{"compound": "Cs3O2S2Ta", "space_group": "Imm2", "method": "r2SCAN+D3(BJ)", "unit cell volume (Z = 2) [Å³]": 530.7, "volume per atom [Å³]": 33.17}